Calculated properties

LaNiH₄ (Cmcm, No. 63) | r²SCAN | magnetic moment 0.00 μB per formula unit
Th₅IrGa₃P₃ (P3m1, No. 156) | r²SCAN | net magnetic moment 0.00 μB/formula unit
AgCo4 (I4/m) | TASK (remark: another spin order may be lower) | net moment per formula unit 7.51 μB
CaHf₄C₃Bi₂ (P-3m1, No. 164) | r2SCAN+rVV10 (remark: the magnetic order is undecided) | net magnetic moment 0.93 μB per formula unit
ZnWN₂ (P6₃/mmc, No. 194) | r²SCAN | net moment 0.00 μB/formula unit
L12 Pd₃Au | r²SCAN (remark: the magnetic order is undecided) | total magnetic moment 0.75 μB/formula unit
Sc₄NbV₃Si₄ (I-42m, No. 121) | PBEsol (remark: another spin order may be lower) | total spin moment per formula unit 1.19 μB
Na₆Ni₃Sn₇O₂₀ (Pm, No. 6) | r2SCAN+U (remark: the magnetic order is undecided) | magnetic moment per formula unit 2.00 μB